compound & symmetry & functional & result \\
\hline
orthorhombic Sr2AuN & Cmcm, No. 63 & DFT-r2SCAN & Sr RMS displacement per axis at 0 K 0.042 Å; Au RMS displacement per axis at 0 K 0.045 Å; N RMS displacement per axis at 0 K 0.065 Å \\
AuInS$_2$ & R$\bar{3}$m, rhombohedral & DFT-r2SCAN & Au RMS displacement per axis at 0 K 0.042 Å; In RMS displacement per axis at 0 K 0.041 Å; S RMS displacement per axis at 0 K 0.050 Å \\
BaLu$_2$Te$_4$ & Pnma, orthorhombic & r²SCAN+rVV10 & Ba RMS displacement per axis at 0 K 0.041 Å; Lu RMS displacement per axis at 0 K 0.036 Å; Te RMS displacement per axis at 0 K 0.039 Å \\
rhombohedral Mn$_5$Al$_8$ & - & DFT-r2SCAN & Mn RMS displacement per axis at 0 K 0.042 Å; Al RMS displacement per axis at 0 K 0.054 Å \\
BaCdS2 & Pnma & r²SCAN+rVV10 & Ba RMS displacement per axis at 0 K 0.040 Å; Cd RMS displacement per axis at 0 K 0.051 Å; S RMS displacement per axis at 0 K 0.056 Å \\
8H-BaMnO3 & P63/mmc & r²SCAN+U & Ba RMS displacement per axis at 0 K 0.037 Å; Mn RMS displacement per axis at 0 K 0.035 Å; O RMS displacement per axis at 0 K 0.056 Å \\
A15 trivanadium silicide & - & DFT-r2SCAN & V RMS displacement per axis at 0 K 0.042 Å; Si RMS displacement per axis at 0 K 0.046 Å \\
SnSi$_2$O$_6$ & C2/c, monoclinic & DFT-r2SCAN & Sn RMS displacement per axis at 0 K 0.031 Å; Si RMS displacement per axis at 0 K 0.040 Å; O RMS displacement per axis at 0 K 0.056 Å \\
CuCrGeS$_4$ & Imma, orthorhombic & DFT-r2SCAN & Cu RMS displacement per axis at 0 K 0.048 Å; Cr RMS displacement per axis at 0 K 0.040 Å; Ge RMS displacement per axis at 0 K 0.041 Å; S RMS displacement per axis at 0 K 0.047 Å \\
CsCN5 & P21/c & DFT-r2SCAN & Cs RMS displacement per axis at 0 K 0.051 Å; C RMS displacement per axis at 0 K 0.061 Å; N RMS displacement per axis at 0 K 0.069 Å \\
4M-yttrium fluoroselenide & - & DFT-r2SCAN & Y RMS displacement per axis at 0 K 0.040 Å; Se RMS displacement per axis at 0 K 0.043 Å; F RMS displacement per axis at 0 K 0.067 Å \\
Er$_2$SiO$_4$S & Cmce, orthorhombic & DFT-r2SCAN & Er RMS displacement per axis at 0 K 0.031 Å; Si RMS displacement per axis at 0 K 0.039 Å; O RMS displacement per axis at 0 K 0.055 Å; S RMS displacement per axis at 0 K 0.048 Å \\